Compound & Symmetry & Functional & Result \\
\hline
O2SbY2 & I4/mmm, No. 139 & r2SCAN & first-neighbor distance r(Y–O) 2.22 Å; first-neighbor distance r(Y–Sb) 3.50 Å \\
C15H17N3O2S & P-1, No. 2 & r²SCAN+rVV10 & first-neighbor distance r(H–N) 1.01 Å; first-neighbor distance r(C–H) 1.08 Å; first-neighbor distance r(O–N) 1.23 Å; first-neighbor distance r(C–N) 1.35 Å; C–C nearest-neighbor distance 1.37 Å; first-neighbor distance r(C–S) 1.68 Å \\
Au8ZnIn2 & Immm & r2SCAN & first-neighbor distance r(Au–Zn) 2.64 Å; Au–Au nearest-neighbor distance 2.82 Å; first-neighbor distance r(Au–In) 2.85 Å \\
Ag2GeS2Se & Cmc21, No. 36 & r2SCAN & first-neighbor distance r(Ge–S) 2.19 Å; first-neighbor distance r(Ge–Se) 2.42 Å; first-neighbor distance r(Ag–S) 2.52 Å \\